crystal & space group & functional & remark & result \\
\hline
MnVF$_6$ & #148 & GGA-PBEsol & not the ground state & unit-cell volume (hexagonal axes, Z = 3) 332.0 Å³ \\
BaSi (barium monosilicide) & #63 & GGA-PBE & - & unit-cell volume (Z = 4) 254.8 Å³ \\
B2 LiMg & Pm-3m & GGA-PBEsol & - & unit-cell volume 39.78 Å³; number of atoms in the cell 2 \\
Ba3Pd2Zn2 & Immm & r²SCAN & - & unit-cell volume (14 atoms) 421.1 Å³; volume per atom 30.08 Å³ \\
HfSc$_2$O$_5$ & #15 & r²SCAN & - & unit-cell volume 394.9 Å³; number of atoms in the cell 32 \\
NbPO$_2$N$_2$ & #109 & HSE & - & unit-cell volume 244.1 Å³; number of atoms in the cell 24 \\
As$_2$SeS$_2$ & #12 & r²SCAN+rVV10 & - & unit-cell volume (Z = 4) 456.2 Å³; volume per atom 22.81 Å³ \\
ZnCd$_3$O$_4$ & #215 & HSE & - & unit-cell volume 120.8 Å³; number of atoms in the cell 8 \\
ZrLiNaF$_6$ & #149 & OFR2 & - & unit-cell volume (9 atoms) 110.0 Å³ \\
Ir$_8$SrO$_{20}$ & #113 & r²SCAN & - & unit-cell volume 722.1 Å³; number of formula units Z 2; volume per atom 12.45 Å³ \\
Ni$_3$Pr$_7$ & #186 & BEEF-vdW & - & unit-cell volume (Z = 2) 566.8 Å³ \\
Sn$_3$Ca & #166 & r²SCAN & - & unit-cell volume (hexagonal axes) 762.2 Å³; number of atoms in the cell 24; volume per atom 31.76 Å³ \\
GaAl$_5$Hf$_2$ & #21 & GGA-PBEsol & - & unit-cell volume 268.9 Å³; number of atoms in the cell 16; volume per atom 16.80 Å³ \\
CoFeB$_2$ & #26 & GGA-PBE & - & unit-cell volume (Z = 2) 63.23 Å³; volume per atom 7.904 Å³ \\
YRh4P3 & P4/mmm & PET-MAD-S 1.6 (machine-learned potential) & - & unit-cell volume (Z = 1) 119.6 Å³ \\
In$_3$PtRh$_2$Y$_3$ & #189 & GGA-PBEsol & - & unit-cell volume (9 atoms) 187.0 Å³ \\
NbPbS$_2$ & #194 & r²SCAN & - & unit-cell volume (8 atoms) 167.8 Å³ \\
ScY$_4$Se$_5$ & #87 & r²SCAN & - & unit-cell volume 464.6 Å³; number of formula units Z 2; volume per atom 23.23 Å³ \\
HgTl$_3$Br$_5$ & #123 & r²SCAN+rVV10 & - & unit-cell volume 551.7 Å³; number of atoms in the cell 18; volume per atom 30.65 Å³ \\
Rh$_3$Zr$_2$Y$_2$ & #166 & r²SCAN & - & unit-cell volume (hexagonal axes) 448.1 Å³; number of atoms in the cell 21 \\
Sn3Si4C3Ge4 & R3m & r²SCAN+rVV10 & - & unit-cell volume (hexagonal axes) 767.1 Å³; number of atoms in the cell 42 \\
Sc$_3$GaN$_4$ & #25 & MACE-MPA-0 (machine-learned potential) & - & unit-cell volume (8 atoms) 103.2 Å³ \\
InNi$_2$Sc$_2$ & #65 & r²SCAN & - & unit-cell volume (Z = 2) 173.6 Å³; volume per atom 17.36 Å³ \\
Sn7STe6 & R-3m & r²SCAN & - & unit-cell volume (hexagonal axes) 1305 Å³; number of formula units Z 3 \\